With r2SCAN, we obtain for Rb2TlLu(PO4)2 (P-3m1) a net moment of 0.00 μB/formula unit.
Calculations on 1T-chromium diselenide with r2SCAN yield a net moment of 2.30 μB/formula unit.
With r2SCAN, we obtain for HfPt15In2Sn2 (P4/mmm) a net moment of 0.00 μB/formula unit.
Calculations on La3Y2Pd2 (C2/m) with r2SCAN yield a net moment of 0.47 μB/formula unit.
With r2SCAN, we obtain for KGeNbO5 (P-1) a net moment of 0.00 μB/formula unit.
Calculations on Hf3Se2S4 (P-3m1) with r2SCAN+rVV10 yield a net moment of 0.00 μB/formula unit.
With r2SCAN, we obtain for MgNi2H3 (Cmce) a net moment of 0.00 μB/formula unit.
With PBEsol, we obtain for PbRuO3Se (Amm2) (remark: another spin order may be lower) a net moment of 1.10 μB/formula unit.
Calculations on YZrGe (I4/mmm) with r2SCAN yield a net moment of 0.74 μB/formula unit.
With HSE06+D3, we obtain for In4Sb2Se9 (P2_1/m) a net moment of 0.00 μB/formula unit.
With HSE06, we obtain for Ca8Mn8GeSi7O32 (Cm) a net moment of 0.00 μB/formula unit.
With r2SCAN+rVV10, we obtain for NaCeAuSe3 (P21/m) a net moment of 0.26 μB/formula unit.
Calculations on SnN2O6 (P2_1/m) with r2SCAN+rVV10 yield a net moment of 0.00 μB/formula unit.
With r2SCAN, we obtain for BaAgO2 (P4/mmm) a net moment of 0.00 μB/formula unit.
With r2SCAN+rVV10, we obtain for SrDy3Si4 (P2_1/m) (remark: 4f moments left out) a net moment of 0.00 μB/formula unit.
With r2SCAN+rVV10, we obtain for Tl2SiS3 (P-1) a net moment of 0.00 μB/formula unit.
With PBEsol, we obtain for NaFeO2 (P41212) a net moment of 0.00 μB/formula unit.
Calculations on MoPt3Si4 (Pnma) with r2SCAN yield a net moment of 0.00 μB/formula unit.
With r2SCAN+rVV10, we obtain for CaSiS3 (P2_12_12_1) a net moment of 0.00 μB/formula unit.
Calculations on CsMgGdS3 (Cmcm) with PBE+U yield a net moment of 0.00 μB/formula unit.
With r2SCAN+rVV10, we obtain for trimanganese silicide (Mn3Si) (Pm-3m) a net moment of 7.21 μB/formula unit.
With r2SCAN, we obtain for vanadium monosulfide (VS) (Cmcm) a net moment of 0.00 μB/formula unit.
With r2SCAN, we obtain for Li14MnO8H (Cm) a net moment of 0.00 μB/formula unit.
With r2SCAN, we obtain for Ba2Cu2Hg (R-3m) a net moment of 0.4 μB/formula unit.
With r2SCAN+rVV10, we obtain for Na2Ba4O5 (P-1) a net moment of 0.00 μB/formula unit.
Calculations on FePt2Ni (Cmmm) with PBEsol yield a net moment of 4.71 μB/formula unit.
With r2SCAN, we obtain for YHfGe (I4/mmm) a net moment of 1.28 μB/formula unit.
Calculations on Zr3FeGa3Ge2 (P-62m) with r2SCAN yield a net moment of 0.00 μB/formula unit.
Calculations on Mn2Fe3Al (Cmmm) with r2SCAN yield a net moment of 0.00 μB/formula unit.
Calculations on lithium magnesium borate (LiMgBO3) (C2/c) with r2SCAN yield a net moment of 0.00 μB/formula unit.
With r2SCAN, we obtain for RbKCoH5 (Imma) a net moment of 0.00 μB/formula unit.
Calculations on CaCuSc(CN2)3 (P6_3) with r2SCANh yield a net moment of 0.00 μB/formula unit.